Computed values

rhombohedral Nb$_{3}$N$_{2}$ (space group R$\bar{3}$c) by r²SCAN → calculated energy band gap 0.0 eV